Calculated properties

Task: estimate the r2SCAN+rVV10 result for Al2Te3 (Cc).
Answer: computed rate of change of the minimum vertical gap with the natural logarithm of volume 0.25 eV and bulk modulus under hydrostatic loading 29.3 GPa

Task: estimate the r²SCAN result for NaBe2AsH2 (P21/m).
Answer: computed rate of change of the minimum vertical gap with the natural logarithm of volume -3.32 eV and bulk modulus under hydrostatic loading 22.5 GPa

Task: estimate the r2SCAN+rVV10 result for C5H6N2O4 (C2/c).
Answer: computed rate of change of the minimum vertical gap with the natural logarithm of volume 0.39 eV and bulk modulus under hydrostatic loading 14.9 GPa

Task: estimate the r²SCAN result for Ag2Rh2TiS6 (C2/m).
Answer: computed rate of change of the minimum vertical gap with the natural logarithm of volume 1.83 eV and bulk modulus under hydrostatic loading 44.6 GPa

Task: estimate the r2SCAN+U result for Ba2FeScO5 (Cmc21).
Answer: computed rate of change of the minimum vertical gap with the natural logarithm of volume 0.71 eV, relative change in magnetic moment per unit volumetric strain, (dM/M)/(dV/V) 0.05 and bulk modulus under hydrostatic loading 85.3 GPa

Task: estimate the r²SCAN result for CuIrF6 (C2/c).
Answer: computed rate of change of the minimum vertical gap with the natural logarithm of volume 2.38 eV, relative change in magnetic moment per unit volumetric strain, (dM/M)/(dV/V) 0.01 and bulk modulus under hydrostatic loading 45.7 GPa

Task: estimate the r²SCAN result for TlH5P2O8 (C2/c).
Answer: computed rate of change of the minimum vertical gap with the natural logarithm of volume -6.30 eV and bulk modulus under hydrostatic loading 20.2 GPa

Q: What does r2SCAN+rVV10 give for Te2Se (R3m)?
A: The computed rate of change of the minimum vertical gap with the natural logarithm of volume is 1.79 eV and the bulk modulus under hydrostatic loading is 26.0 GPa.

Task: estimate the r2SCAN+rVV10 result for Bi3InS6 (Cmc21).
Answer: computed rate of change of the minimum vertical gap with the natural logarithm of volume -1.28 eV and bulk modulus under hydrostatic loading 56.4 GPa